Zn2SrN2 (P-3m1) by HSEsol => cell volume (5 atoms) 65.20 Å³, volume per atom 13.04 Å³
Ga4Te2SeS (P3m1) by r2SCAN+D3(BJ) => unit cell volume 212.3 Å³, number of formula units Z 1
CaGeO3 (R-3c) by r2SCAN => cell volume V (hexagonal axes, 30 atoms) 310.8 Å³
Pb2SnCGe2 (I-4m2) by PBEsol => volume of the unit cell 311.7 Å³, number of formula units Z 2
CoNiCu2 (P4/mmm) by PET-OMat-S (machine-learned potential) => cell volume V (4 atoms) 45.36 Å³, volume per atom 11.34 Å³
Ni2HfSi2 (I4/mmm) by MS-PBEl => unit cell volume (Z = 2) 133.3 Å³
Li3Mg2Be2Al3S10 (P21) by r2SCAN => cell volume V (Z = 2) 765.6 Å³
Si2N2O (Imm2) by PBEsol => unit cell volume (10 atoms) 120.9 Å³